Calculated properties

[DFT-r2SCAN] L12 TmIn3: absorption cross section per unit volume of a small sphere in water from 400 to 700 nm = 12 μm²/μm³, absorption cross section per unit volume of a small sphere in water from 700 to 1350 nm = 3.4 μm²/μm³
[DFT-HSE06] chromium molybdenum oxide (CrMoO3) [R-3]: size of the largest magnetic moment inside any chromium atomic sphere = 2.45 Bohr magnetons, size of the largest magnetic moment inside any molybdenum atomic sphere = 1.52 Bohr magnetons
[DFT-r2SCAN] Pd2Cu2Au [C2/m]: shear modulus G = 41.2 GPa, Young's modulus E = 114 GPa, Poisson ratio = 0.39, ρ = 12.6 g/cm3, bulk modulus B = 168 GPa, AU = 3.2
[DFT-r2SCAN] Na4UO2(CO3)3 [P-3c1]: hole effective mass in the ab plane = 44 m_e